Calculated properties

Task: estimate the r2SCAN+rVV10 result for RbNbSe$_3$ [Cmc2$_1$, orthorhombic].
Answer: DOS at E$_F$ 0.076 per eV per atom

Q: What does DD-r2SCANH give for C$_4$H$_4$O$_2$ [P2$_1$, monoclinic]?
A: The computed E$_g$^dir is 7.279 eV.